Computed values

Crystal & Space group & System & Theory & Energy of formation [eV] \\
\hline
MoIrCo2 & P4/mmm & neutral point defect v_Co, pure-element reservoirs, 32-atom supercell & GGA-PBEsol & 2.22 \\